Calculated properties

| formula | space group | method | density of states at the Fermi level with spin-orbit coupling [per eV per atom] |
|---|---|---|---|
| Fe2SbTe3 | Pm | r²SCAN | 0.10 |